Calculated properties

r2SCAN meta-GGA gives V$_{6}$Mo$_{3}$W (space group No. 38) a cell volume of 282.3 Å³, a number of formula units Z of 2 and a volume per atom of 14.12 Å³.
r2SCAN meta-GGA predicts that Ba$_{2}$SrTi$_{3}$O$_{9}$ (space group No. 65) has a cell volume (Z = 2) of 375.4 Å³.
r2SCAN meta-GGA gives Sn$_{3}$Si$_{2}$Ge (space group No. 8) a cell volume of 330.5 Å³ and a number of formula units Z of 2.
GGA-PBE gives Cu6InSn (space group P4/mmm) a cell volume of 116.2 Å³ and a number of atoms in the cell of 8.
GGA-PBEsol gives MgCaTe$_{2}$ (space group No. 123) a cell volume of 114.8 Å³ and a number of atoms in the cell of 4.
HSE06 hybrid DFT gives δ-molybdenum mononitride (space group No. 186) a cell volume of 157.2 Å³ and a number of formula units Z of 8.
GGA-PBEsol gives Mg$_{3}$BPb (space group No. 221) a cell volume (5 atoms) of 99.31 Å³.
r2SCAN meta-GGA gives YHfSb (space group No. 139) a cell volume (Z = 4) of 300.0 Å³.
MS2 gives KAg$_{2}$SbS$_{3}$ (space group No. 2) a cell volume of 692.7 Å³, a number of atoms in the cell of 28 and a volume per atom of 24.74 Å³.
r2SCAN+D4 gives C$_{4}$H$_{9}$As$_{7}$ (space group No. 11) a cell volume of 620.8 Å³ and a number of formula units Z of 2.
r2SCAN meta-GGA predicts that BaHfWN4 (space group P21/m) has a cell volume (Z = 2) of 235.7 Å³ and a volume per atom of 16.83 Å³.
MEAM (force field) predicts that YPd (space group No. 63) has a cell volume (8 atoms) of 173.7 Å³ and a volume per atom of 21.71 Å³.
HSE06 hybrid DFT gives EuTiO3 (space group I4/mcm) a cell volume (Z = 4) of 235.6 Å³.
r2SCAN meta-GGA predicts that MgZrSe$_{2}$ (space group No. 194) has a cell volume (8 atoms) of 162.1 Å³.
revPBE predicts that IrCu3N (space group Pm-3m) has a cell volume (5 atoms) of 59.60 Å³ and a volume per atom of 11.92 Å³.
r2SCAN meta-GGA predicts that Sr4In2Ag6Sn3Ge5 (space group Fmm2) has a cell volume of 1897 Å³ and a number of atoms in the cell of 80.
HSE06 hybrid DFT predicts that HfMo$_{2}$N$_{2}$ (space group No. 71) has a cell volume (10 atoms) of 117.7 Å³.
r2SCAN+rVV10 gives RuPdNi$_{2}$Ge$_{2}$ (space group No. 99) a cell volume (6 atoms) of 78.08 Å³.
r2SCAN meta-GGA predicts that Na₃Rh₂USe₆ (space group C2/m, #12) has a cell volume (Z = 2) of 527.8 Å³ and a volume per atom of 21.99 Å³.
rSCAN predicts that BaSc2ZrO6 (space group P4/mmm) has a cell volume (Z = 1) of 129.1 Å³.
r2SCAN+rVV10 predicts that SrIn$_{2}$As$_{2}$ (space group No. 11) has a cell volume (Z = 4) of 553.4 Å³ and a volume per atom of 27.67 Å³.
r2SCAN-L predicts that AuCuZn (space group P3m1) has a cell volume (3 atoms) of 44.06 Å³.
MACE-MPA-0 (machine-learned potential) predicts that CoIn$_{2}$ (space group No. 140) has a cell volume (Z = 4) of 227.4 Å³.
r2SCAN+rVV10 predicts that SnZnSi$_{2}$O$_{6}$ (space group No. 146) has a cell volume (hexagonal axes, 30 atoms) of 377.5 Å³.
r2SCAN meta-GGA predicts that MgZnCd$_{5}$O$_{7}$ (space group No. 8) has a cell volume of 415.8 Å³ and a number of formula units Z of 2.
r2SCAN meta-GGA predicts that Sc$_{4}$PtAg$_{3}$ (space group No. 123) has a cell volume (Z = 1) of 154.6 Å³.
r2SCAN meta-GGA gives BeZnCd$_{2}$S$_{2}$Se$_{2}$ (space group No. 6) a cell volume of 179.0 Å³ and a number of atoms in the cell of 8.
GGA-PBE predicts that Hf3W3CN5 (space group P3m1) has a cell volume of 132.5 Å³ and a number of atoms in the cell of 12.
r2SCAN+U+rVV10 predicts that Ni2RhI6 (space group C2/m) has a cell volume of 535.3 Å³ and a number of formula units Z of 2.
r2SCAN meta-GGA predicts that Na$_{3}$PuO$_{4}$(O$_{2}$) (space group No. 14) has a cell volume (20 atoms) of 270.2 Å³ and a volume per atom of 13.51 Å³.
optPBE-vdW predicts that Cd$_{3}$Be$_{4}$S$_{6}$Se (space group No. 160) has a cell volume (hexagonal axes) of 826.9 Å³, a number of atoms in the cell of 42 and a volume per atom of 19.69 Å³.
GGA-PBEsol predicts that Sc$_{2}$AlSb$_{3}$ (space group No. 187) has a cell volume (6 atoms) of 147.0 Å³ and a volume per atom of 24.50 Å³.